- SnGe<sub>4</sub>Si<sub>7</sub> in Cm, monoclinic, -2% (010) biaxial strain: PBEsol longest Si bond length in the first coordination shell 2.521 angstrom, out-of-plane strain normal to (010) 1.145 %